Formula; Space group; Method; Calculated bandgap [eV]
Na2AcNpCl8; P2/m; HSE06; 3.69